Calculated properties

1. Ti4Ni2As3 in Amm2: r2SCAN meta-GGA enthalpy of formation -0.86 eV atom⁻¹
2. trigonal RbKNaAs in P-3m1: r2SCAN+rVV10 Vzz at the As nucleus 0.041 ×10²¹ V/m², ηQ(As) 0.00, size of the As NMR quadrupolar coupling CQ 0.307 MHz, position of the highest-frequency peak in the arsenic NQR spectrum 0.153 MHz
3. C11H20N2O4 in P-1: r2SCAN+rVV10 shifted to the HSE06 gap 589 nm refractive index along an indicatrix axis inclined at 42° to b 1.63, n(589 nm) at 25° from the a axis 1.64, n(589 nm) at 31° from c 1.66
4. orthorhombic FeAl3Si2 (001) on cubic KMnF3 (100): r2SCAN+rVV10 with HSE06 band edges (remark: this method failed a lab check: a barrier's change between two metals on one substrate) n-type SBH 3.31 eV, p-type SBH 1.77 eV
5. Ti3TeO8 in P1, electrons: HSE06 with spin–orbit coupling Seebeck coefficient at 900 K and a carrier concentration of 1e+18 cm⁻³ -821 μV/K, Seebeck coefficient at 900 K and a carrier concentration of 1e+19 cm⁻³ -622 μV/K, Seebeck coefficient at 900 K and a carrier concentration of 1e+20 cm⁻³ -424 μV/K, Seebeck coefficient at 900 K and a carrier concentration of 1e+21 cm⁻³ -226 μV/K
6. hexagonal Er3CuSnS7 in P6_3, tin monovacancy (V_Sn): r2SCAN with HSE06 band edges (remark: further charges may be stable) N_unpaired (q = +2) 0.00, N_unpaired (q = 0) 0.00, N_unpaired (q = -2) 0.00, N_unpaired (q = -3) 1, N_unpaired (q = -4) 0.00
7. Ca3GaSi3 in Imm2: r2SCAN meta-GGA intraband plasma frequency 2.91 eV, √⟨v_F²⟩ 4.37 ×10⁵ m/s, resistivity–mean free path product (ρλ) 27.9 ×10⁻¹⁶ Ω m², lowest plasma frequency ωp 1.64 eV, largest principal plasma frequency 3.98 eV, ρ0λ along the best axis 15.4 ×10⁻¹⁶ Ω m²
8. HfZrMoNi in P4mm: BEEF-vdW density of states within about 0.4 eV of the Fermi energy 0.880 states/eV per atom
9. tetragonal ordered PtSe0.5S0.5 in P-4m2: r2SCAN meta-GGA per-axis rms displacement of Pt atoms from equilibrium at 298 K 0.078 Å, per-axis rms displacement of Se atoms from equilibrium at 298 K 0.074 Å, per-axis rms displacement of S atoms from equilibrium at 298 K 0.075 Å
10. SiI2Br in C2/m: HSE06 hybrid DFT theoretical band gap 3.98 eV
11. orthorhombic TlCuNpTe3 in Cmcm: r2SCAN+rVV10 enthalpy of formation -0.71 eV atom⁻¹
12. rhombohedral HgCdSeS in R3m, fluorine atom occupying a selenium lattice site (F_Se), under the most favorable growth conditions for the defect: r2SCAN+rVV10 with HSE06 band edges defect formation energy at mid-gap 0.75 eV
13. tetragonal CrNi12Ga3 in P4/mmm: r2SCAN meta-GGA average QTAIM atomic volume of Cr 9.6 Å³, average QTAIM atomic volume of Ni 11.2 Å³, average QTAIM atomic volume of Ga 10.9 Å³
14. U3ReO12 in Im-3m, +2.25% biaxial strain in the (110) plane: TM highest spin moment of any atom 0.310 μ_B
15. orthorhombic FrHTe in Amm2: r2SCAN+rVV10 Vzz at the H nucleus 3.04 ×10²¹ V/m², ηQ(H) 0.01, size of the H NMR quadrupolar coupling CQ 0.210 MHz, position of the highest-frequency peak in the hydrogen NQR spectrum 0.158 MHz, Vzz at the Te nucleus 85.6 ×10²¹ V/m², ηQ(Te) 0.00
16. orthorhombic Ba3CrO6 in Cmc2_1: HSE06 with spin–orbit coupling (remark: The electrons are so heavy that they may hop rather than move in bands, which the calculation assumes) undoped conductivity σ divided by scattering time τ at 900 K 0.00014 ×10¹⁸ per Ω m s
17. 3R-TaSe2 in R3m: r2SCAN+rVV10 enthalpy of formation -0.94 eV atom⁻¹
18. cubic CrSbSe in P2_13: r2SCAN meta-GGA average QTAIM atomic volume of Cr 12.5 Å³, average QTAIM atomic volume of Sb 27.6 Å³, average QTAIM atomic volume of Se 25.5 Å³
19. orthorhombic Sr2NiPdIn4 in Amm2: r2SCAN meta-GGA mean net atomic charge of Sr from Bader analysis 1.34 e, mean net atomic charge of Ni from Bader analysis -0.74 e, mean net atomic charge of Pd from Bader analysis -1.07 e, mean net atomic charge of In from Bader analysis -0.22 e
20. 1L-MoSeS/1L-ZrSeS: r2SCAN+rVV10 E_bind 15.39 meV/Å², interlayer separation 3.346 Å, interface dipole energy -0.012 eV
21. trigonal SnPt2Se6 in P-31m: rev-vdW-DF2 (remark: doubtful: two programs disagree under rev-vdW-DF2) theoretical band gap 0.26 eV
22. orthorhombic Cr3MoC2 in Fmm2: SevenNet-l3i5 (machine-learned potential) compression modulus 288 GPa
23. monoclinic Fe2Ni3Rh4 in C2/m: r2SCAN meta-GGA magnetization 1.22 T, spin polarization at EF -26 %
24. YPd6Au5 in Cmmm: r2SCAN meta-GGA optical reflectivity R at 450 nm 53 %, optical reflectivity R at 550 nm 54 %, optical reflectivity R at 633 nm 56 %, optical reflectivity R at 650 nm 56 %
25. orthorhombic Ga4Al3N3As4 in Imm2, (010) biaxial strain, ε = +2%: r2SCAN meta-GGA energy relative to the unstrained structure 8.833 meV/atom, mean in-plane stress (negative in compression) 4.083 GPa
26. Sr3LaY3Te8 in R-3m: r2SCAN+rVV10 electronic density of states N(EF) with SO coupling 0.32 per eV per atom
27. KRb3Sr4Bi4 in I4mm, +2.4% biaxial strain in the (001) plane: r2SCAN meta-GGA energy relative to the unstrained structure 3.459 meV/atom, mean in-plane stress (negative in compression) 0.464 GPa
28. orthorhombic CoNiAg in Imm2, in the CoNiCu lattice: HSE06 hybrid DFT total magnetic moment per atom 0.96 μB per atom
29. cubic TcSi in P2_13: r2SCAN meta-GGA (remark: metallic, and in good metals electrons carry most of the heat) electron thermal conductivity ke at 300 K (WF law) 11 W/(m·K), Pugh's ductility index (B/G) 2.24, longitudinal acoustic velocity 7.01 km s⁻¹, transverse wave speed cT 3.71 km s⁻¹, average speed of sound 4.15 km s⁻¹, Debye temperature 521 K, κph,min 1.4 W/(m·K)
30. orthorhombic AcI2Br in Cmcm: r2SCAN+rVV10 out-of-plane distance between a layer's outermost nuclei 4.27 Å, interlayer spacing in the crystal 6.88 Å, nearest atom-pair distance across the interlayer gap 3.99 Å
31. P-gold(I) bromide: r2SCAN+rVV10 and r2SCAN position of the strongest infrared absorption band 181 cm⁻¹, maximum IR mode intensity 13.2 km/mol, combined IR intensity of all vibrational modes 37.7 km/mol, highest polar longitudinal optical phonon frequency 239 cm⁻¹
32. Ti3WC4 in I4/mmm: r2SCAN meta-GGA Vzz at the W nucleus -2.00 ×10²¹ V/m², ηQ(W) 0.00